First-principles data

| compound | symmetry | method | result |
|---|---|---|---|
| TaCrPt6 | P4/mmm | DFT-r2SCAN | absolute value of the nuclear quadrupole coupling constant of chromium 8.13 MHz; highest pure quadrupole resonance frequency of chromium 4.06 MHz |
| triclinic TaSbF₁₀ | No. 2 | r²SCAN+rVV10 | absolute value of the nuclear quadrupole coupling constant of antimony 139 MHz; highest pure quadrupole resonance frequency of antimony 38.3 MHz |
| tetragonal BaHfS₃ | No. 127 | DFT-r2SCAN | absolute value of the nuclear quadrupole coupling constant of hafnium 489 MHz; highest pure quadrupole resonance frequency of hafnium 105 MHz |
| monoclinic LiReCl₆ | No. 12 | r²SCAN+rVV10 | absolute value of the nuclear quadrupole coupling constant of rhenium 1035 MHz; highest pure quadrupole resonance frequency of rhenium 301 MHz |
| tetragonal LaRh₂GeSb | No. 129 | DFT-r2SCAN | absolute value of the nuclear quadrupole coupling constant of germanium 31.4 MHz; highest pure quadrupole resonance frequency of germanium 5.24 MHz; zz component of the Sb electric-field-gradient tensor in its principal axis system -3.50 ×10²¹ V/m²; EFG asymmetry (Sb) 0.00; absolute value of the nuclear quadrupole coupling constant of antimony 46.0 MHz; highest pure quadrupole resonance frequency of antimony 13.8 MHz |
| hexagonal Sc(BF₄)₃ | No. 176 | DFT-r2SCAN | absolute value of the nuclear quadrupole coupling constant of boron 1.12 MHz; highest pure quadrupole resonance frequency of boron 0.577 MHz |
| tetragonal CrMn₂FeN | No. 123 | DFT-r2SCAN | absolute value of the nuclear quadrupole coupling constant of nitrogen 0.993 MHz; highest pure quadrupole resonance frequency of nitrogen 0.745 MHz |
| orthorhombic La₂GdMg₃Pt₂Au | No. 38 | DFT-r2SCAN | absolute value of the nuclear quadrupole coupling constant of gadolinium 224 MHz; highest pure quadrupole resonance frequency of gadolinium 115 MHz |
| triclinic SrLa₂Co₃O₉ | No. 2 | r²SCAN+U | absolute value of the nuclear quadrupole coupling constant of lanthanum 6.55 MHz; highest pure quadrupole resonance frequency of lanthanum 1.39 MHz |
| Sc3Ni6Ga2 | Im-3m | DFT-r2SCAN | absolute value of the nuclear quadrupole coupling constant of nickel 11.2 MHz; highest pure quadrupole resonance frequency of nickel 5.62 MHz; zz component of the Ga electric-field-gradient tensor in its principal axis system 5.17 ×10²¹ V/m²; EFG asymmetry (Ga) 0.00; absolute value of the nuclear quadrupole coupling constant of gallium 21.4 MHz; highest pure quadrupole resonance frequency of gallium 10.7 MHz |
| hexagonal Hf₃Pd₃Al₂ | No. 193 | DFT-r2SCAN | absolute value of the nuclear quadrupole coupling constant of palladium 21.7 MHz; highest pure quadrupole resonance frequency of palladium 6.13 MHz; zz component of the Al electric-field-gradient tensor in its principal axis system -0.12 ×10²¹ V/m²; EFG asymmetry (Al) 0.00; absolute value of the nuclear quadrupole coupling constant of aluminum 0.420 MHz; highest pure quadrupole resonance frequency of aluminum 0.126 MHz |
| MgZrAgIn | Pmmm | DFT-r2SCAN | absolute value of the nuclear quadrupole coupling constant of indium 300 MHz; highest pure quadrupole resonance frequency of indium 49.9 MHz |
| tetragonal Mg₂Au₆Al | No. 136 | DFT-r2SCAN | absolute value of the nuclear quadrupole coupling constant of aluminum 3.52 MHz; highest pure quadrupole resonance frequency of aluminum 0.943 MHz |
| rhombohedral Cs₂CoU₃O₁₂ | No. 166 | r²SCAN+U | absolute value of the nuclear quadrupole coupling constant of cobalt 140 MHz; highest pure quadrupole resonance frequency of cobalt 30.0 MHz |
| orthorhombic LiTl₂SrBr₅ | No. 36 | r²SCAN+rVV10 | absolute value of the nuclear quadrupole coupling constant of strontium 17.3 MHz; highest pure quadrupole resonance frequency of strontium 2.87 MHz |
| cubic Mo₂Cu₃Ga₈ | No. 220 | DFT-r2SCAN | absolute value of the nuclear quadrupole coupling constant of copper 36.1 MHz; highest pure quadrupole resonance frequency of copper 18.1 MHz |
| ZrTiW | Imma | DFT-r2SCAN | absolute value of the nuclear quadrupole coupling constant of titanium 16.6 MHz; highest pure quadrupole resonance frequency of titanium 3.30 MHz; zz component of the W electric-field-gradient tensor in its principal axis system 19.4 ×10²¹ V/m²; EFG asymmetry (W) 0.95 |
| tetragonal ordered Hf₀.₅Zr₀.₅PdCuIn | No. 115 | DFT-r2SCAN | absolute value of the nuclear quadrupole coupling constant of zirconium 0.695 MHz; highest pure quadrupole resonance frequency of zirconium 0.209 MHz; zz component of the Pd electric-field-gradient tensor in its principal axis system 0.58 ×10²¹ V/m²; EFG asymmetry (Pd) 0.91; absolute value of the nuclear quadrupole coupling constant of palladium 9.21 MHz; highest pure quadrupole resonance frequency of palladium 2.47 MHz |
| Li3CmS3 | R-3 | DFT-r2SCAN | absolute value of the nuclear quadrupole coupling constant of sulfur 2.53 MHz; highest pure quadrupole resonance frequency of sulfur 1.28 MHz |
| monoclinic NaBaTaS₄ | No. 14 | r²SCAN+rVV10 | absolute value of the nuclear quadrupole coupling constant of barium 31.6 MHz; highest pure quadrupole resonance frequency of barium 16.7 MHz; zz component of the Ta electric-field-gradient tensor in its principal axis system -5.27 ×10²¹ V/m²; EFG asymmetry (Ta) 0.71; absolute value of the nuclear quadrupole coupling constant of tantalum 404 MHz; highest pure quadrupole resonance frequency of tantalum 81.8 MHz |
| orthorhombic Ca₂Co₂AlC | No. 71 | DFT-r2SCAN | absolute value of the nuclear quadrupole coupling constant of cobalt 41.1 MHz; highest pure quadrupole resonance frequency of cobalt 7.95 MHz; zz component of the Al electric-field-gradient tensor in its principal axis system -5.03 ×10²¹ V/m²; EFG asymmetry (Al) 0.58; absolute value of the nuclear quadrupole coupling constant of aluminum 17.8 MHz; highest pure quadrupole resonance frequency of aluminum 5.05 MHz |
| monoclinic Ag₄ZnIn | No. 12 | DFT-r2SCAN | absolute value of the nuclear quadrupole coupling constant of indium 94.6 MHz; highest pure quadrupole resonance frequency of indium 15.7 MHz |
| monoclinic NbPd₂Pt₄ | No. 12 | DFT-r2SCAN | absolute value of the nuclear quadrupole coupling constant of palladium 62.7 MHz; highest pure quadrupole resonance frequency of palladium 16.8 MHz |
| rhombohedral BaZr(BO₃)₂ | No. 167 | DFT-r2SCAN | absolute value of the nuclear quadrupole coupling constant of zirconium 3.04 MHz; highest pure quadrupole resonance frequency of zirconium 0.911 MHz; zz component of the B electric-field-gradient tensor in its principal axis system 2.71 ×10²¹ V/m²; EFG asymmetry (B) 0.00; absolute value of the nuclear quadrupole coupling constant of boron 2.66 MHz; highest pure quadrupole resonance frequency of boron 1.33 MHz |
| trigonal BiMgAtO₆ | No. 149 | DFT-r2SCAN | absolute value of the nuclear quadrupole coupling constant of magnesium 3.01 MHz; highest pure quadrupole resonance frequency of magnesium 0.902 MHz; zz component of the At electric-field-gradient tensor in its principal axis system 4.07 ×10²¹ V/m²; EFG asymmetry (At) 0.00; zz component of the O electric-field-gradient tensor in its principal axis system 14.6 ×10²¹ V/m²; EFG asymmetry (O) 0.40 |
| Cs3Sc(AsO4)2 | P-3m1 | DFT-r2SCAN | absolute value of the nuclear quadrupole coupling constant of arsenic 35.3 MHz; highest pure quadrupole resonance frequency of arsenic 17.7 MHz |
| CuInGa | Pmmm | DFT-r2SCAN | absolute value of the nuclear quadrupole coupling constant of indium 59.7 MHz; highest pure quadrupole resonance frequency of indium 9.80 MHz; zz component of the Ga electric-field-gradient tensor in its principal axis system -6.73 ×10²¹ V/m²; EFG asymmetry (Ga) 0.40; absolute value of the nuclear quadrupole coupling constant of gallium 27.8 MHz; highest pure quadrupole resonance frequency of gallium 14.3 MHz |
| Ca2LuSbO6 | R-3 | DFT-r2SCAN | absolute value of the nuclear quadrupole coupling constant of lutetium 935 MHz; highest pure quadrupole resonance frequency of lutetium 200 MHz; zz component of the Sb electric-field-gradient tensor in its principal axis system -1.16 ×10²¹ V/m²; EFG asymmetry (Sb) 0.00; absolute value of the nuclear quadrupole coupling constant of antimony 15.2 MHz; highest pure quadrupole resonance frequency of antimony 4.57 MHz |
| hexagonal Zr₂GaN | No. 194 | DFT-r2SCAN | absolute value of the nuclear quadrupole coupling constant of gallium 66.2 MHz; highest pure quadrupole resonance frequency of gallium 33.1 MHz; zz component of the N electric-field-gradient tensor in its principal axis system -0.16 ×10²¹ V/m²; EFG asymmetry (N) 0.00; absolute value of the nuclear quadrupole coupling constant of nitrogen 0.077 MHz; highest pure quadrupole resonance frequency of nitrogen 0.058 MHz |
| orthorhombic CsCuS₄ | No. 19 | r²SCAN+rVV10 | absolute value of the nuclear quadrupole coupling constant of copper 14.6 MHz; highest pure quadrupole resonance frequency of copper 7.65 MHz |
| La2Rh3CuGa4 | P-4m2 | DFT-r2SCAN | absolute value of the nuclear quadrupole coupling constant of copper 19.3 MHz; highest pure quadrupole resonance frequency of copper 9.64 MHz |
| monoclinic PdGeSbO₆ | No. 15 | DFT-r2SCAN | absolute value of the nuclear quadrupole coupling constant of antimony 126 MHz; highest pure quadrupole resonance frequency of antimony 34.0 MHz |